{"formula": "Mo3WTe2S2Se4", "sg": "Pm", "xc": "rev-vdW-DF2", "conventional cell volume (12 atoms) [Å³]": 254.6, "volume per atom [Å³]": 21.21}
{"formula": "Ga7P3As3Sb", "sg": "No. 160", "xc": "DFT-PBEsol", "unit-cell volume (hexagonal axes) [Å³]": 937.8, "number of atoms in the cell": 42}
{"formula": "lutetium dicarbide", "sg": "No. 15", "xc": "DFT-HSE06", "volume of the conventional unit cell (12 atoms) [Å³]": 156.3, "volume per atom [Å³]": 13.02}
{"formula": "RbScGaF7", "sg": "No. 38", "xc": "SevenNet-l3i5 (machine-learned potential)", "unit cell volume [Å³]": 280.4, "number of formula units Z": 2, "volume per atom [Å³]": 14.02}
{"formula": "Pt3Au2Cu4", "sg": "No. 12", "xc": "PET-MAD-S 1.6 (machine-learned potential)", "unit cell volume [Å³]": 257.0, "number of formula units Z": 2}
{"formula": "CsYSn2Cl8", "sg": "No. 2", "xc": "r2SCAN+rVV10", "unit cell volume [Å³]": 372.2, "number of atoms in the cell": 12}
{"formula": "Cu12Mo3O16(SO4)5", "sg": "No. 6", "xc": "DFT-r2SCAN", "volume of the unit cell [Å³]": 669.8, "number of atoms in the cell": 56}
{"formula": "Cd3Hg3SeTe5", "sg": "No. 8", "xc": "PET-OMat-S (machine-learned potential)", "unit cell volume (Z = 2) [Å³]": 854.9}
{"formula": "TiPtZn2", "sg": "No. 225", "xc": "DFT-r2SCAN", "unit cell volume [Å³]": 229.5, "number of formula units Z": 4, "volume per atom [Å³]": 14.34}
{"formula": "NaSnGaF6", "sg": "No. 143", "xc": "rVV10", "unit cell volume (Z = 1) [Å³]": 121.5}
{"formula": "Na9Ca3O4", "sg": "No. 166", "xc": "DFT-r2SCAN", "conventional cell volume (hexagonal axes, Z = 3) [Å³]": 1149}
{"formula": "In3GaTe4", "sg": "No. 8", "xc": "HSE06+D3", "conventional cell volume [Å³]": 559.4, "number of atoms in the cell": 16}
{"formula": "Li3Y2AlS6", "sg": "No. 12", "xc": "DFT-r2SCAN", "conventional cell volume (Z = 2) [Å³]": 458.2}
{"formula": "NaGa4", "sg": "No. 139", "xc": "AM05", "unit cell volume [Å³]": 198.0, "number of atoms in the cell": 10}
{"formula": "SiAs2S5", "sg": "P21/c", "xc": "r2SCAN+rVV10", "volume of the unit cell (Z = 4) [Å³]": 775.0}
{"formula": "Cd7Se3Te4", "sg": "R3m", "xc": "DFT-PBEsol", "conventional cell volume (hexagonal axes, 42 atoms) [Å³]": 1323}
{"formula": "Li2ZnSiTe4", "sg": "No. 121", "xc": "DFT-r2SCAN", "unit cell volume [Å³]": 462.8, "number of formula units Z": 2, "volume per atom [Å³]": 28.92}
{"formula": "LiBeAs", "sg": "No. 129", "xc": "PET-OMat-S (machine-learned potential)", "volume of the unit cell (6 atoms) [Å³]": 86.88}
{"formula": "Tb6PuO12", "sg": "No. 148", "xc": "DFT-r2SCAN", "cell volume (hexagonal axes) [Å³]": 807.7, "number of formula units Z": 3}
{"formula": "In8As3PSb4", "sg": "P3m1", "xc": "PET-OMAD-S (machine-learned potential)", "cell volume V [Å³]": 495.4, "number of formula units Z": 1, "volume per atom [Å³]": 30.96}
{"formula": "Sr4Ni3O9", "sg": "No. 5", "xc": "DFT-r2SCAN", "unit cell volume (Z = 2) [Å³]": 404.5}
{"formula": "germanium monoxide", "sg": "No. 129", "xc": "rVV10", "unit cell volume [Å³]": 60.12, "number of atoms in the cell": 4, "volume per atom [Å³]": 15.03}
{"formula": "gallium antimonate", "sg": "No. 65", "xc": "r2SCAN+rVV10", "cell volume V [Å³]": 128.3, "number of atoms in the cell": 12}
{"formula": "(HF)3(NO2F)", "sg": "No. 1", "xc": "rev-vdW-DF2", "volume of the unit cell [Å³]": 126.4, "number of atoms in the cell": 10}